Computed values

- MgHg5SeTe5 (space group P3m1): PBEsol cell volume (12 atoms) 400.3 Å³, volume per atom 33.36 Å³
- KLiCu2Cl4 (space group I222): PBEsol unit cell volume (16 atoms) 367.3 Å³
- Cu4ZnTa3O12 (space group R3): r2SCAN+U unit-cell volume (hexagonal axes) 652.2 Å³, number of formula units Z 3
- SbGa3P3As (space group R3m): PET-OMat-S (machine-learned potential) cell volume (hexagonal axes, 24 atoms) 570.5 Å³
- HfTi2Rh2NiAl3 (space group Amm2): AM05 volume of the unit cell (18 atoms) 269.2 Å³
- AgIn2BiSe2 (space group I-4m2): r2SCAN volume of the conventional unit cell (12 atoms) 376.9 Å³, volume per atom 31.41 Å³
- Ru2Ni (space group I4/mmm): r2SCAN+rVV10 cell volume V 75.14 Å³, number of formula units Z 2
- Ru3Co2Rh3 (space group Pmm2): PBEsol conventional cell volume 101.5 Å³, number of atoms in the cell 8
- NaCuO2 (space group R-3m): r2SCAN unit cell volume (hexagonal axes, Z = 3) 120.2 Å³, volume per atom 10.02 Å³
- In5P2Sb3 (space group Immm): r2SCAN volume of the unit cell (20 atoms) 504.1 Å³, volume per atom 25.21 Å³
- Ag2Al3 (space group R-3m): PET-OMat-S (machine-learned potential) conventional cell volume (hexagonal axes, 15 atoms) 253.2 Å³, volume per atom 16.88 Å³
- La2InGa (space group P4/mmm): r2SCAN+rVV10+SOC volume of the conventional unit cell 113.7 Å³, number of formula units Z 1, volume per atom 28.41 Å³
- YGa2ScN4 (space group P-42m): PBEsol volume of the unit cell (8 atoms) 108.9 Å³
- PbSiGe2 (space group P3m1): PBE unit cell volume 220.8 Å³, number of formula units Z 2
- Er2RhGa3 (space group Cm): r2SCAN+rVV10 unit cell volume (Z = 2) 226.0 Å³
- Li4ScHf2N5 (space group P2_1/m): r2SCAN cell volume 243.4 Å³, number of formula units Z 2
- Ni3PdAg (space group C2/c): r2SCAN unit cell volume (Z = 4) 258.7 Å³, volume per atom 12.94 Å³
- Pb4Mg2Ge2SeS7 (space group Fmm2): PET-OMat-S (machine-learned potential) conventional cell volume 1506 Å³, number of atoms in the cell 64, volume per atom 23.54 Å³
- ErHf3Ru4 (space group Im-3m): r2SCAN unit cell volume 275.8 Å³, number of atoms in the cell 16, volume per atom 17.24 Å³
- Ca16V15MoO48 (space group P-1): r2SCAN+U cell volume V (Z = 1) 868.0 Å³
- SrCaCu2As2 (space group P-3m1): SevenNet-0 (machine-learned potential) unit-cell volume 128.7 Å³, number of formula units Z 1
- In2CuSn (space group P-3m1): PBE unit cell volume (Z = 1) 94.80 Å³
- AlB2-type ZrB2 (space group P6/mmm): PBEsol volume of the unit cell (3 atoms) 30.23 Å³, volume per atom 10.08 Å³
- NaRbSn2I6 (space group P4/mmm): PET-OMat-S (machine-learned potential) conventional cell volume 489.0 Å³, number of formula units Z 1, volume per atom 48.90 Å³
- CdRh2Se4 (space group Fd-3m): r2SCAN volume of the unit cell (56 atoms) 1225 Å³
- KIrTe2 (space group R-3m): r2SCAN+rVV10 unit cell volume (hexagonal axes, 12 atoms) 331.4 Å³
- NaBaIr4As4 (space group Cmmm): r2SCAN+rVV10 volume of the unit cell (Z = 2) 410.6 Å³
- Sc4Se4TeS (space group C2/m): SevenNet-0 (machine-learned potential) volume of the unit cell 507.0 Å³, number of formula units Z 2, volume per atom 25.35 Å³
- NbReSe4 (space group P-6m2): rev-vdW-DF2 unit cell volume (Z = 1) 125.9 Å³
- SmTa26C27 (space group Fm-3m): r2SCAN unit-cell volume 2436 Å³, number of atoms in the cell 216, volume per atom 11.28 Å³
- LiCaHgAl (space group F-43m): PBE unit cell volume (16 atoms) 329.4 Å³, volume per atom 20.59 Å³
- ZrTaSi4 (space group Amm2): PBEsol cell volume V 185.5 Å³, number of atoms in the cell 12, volume per atom 15.46 Å³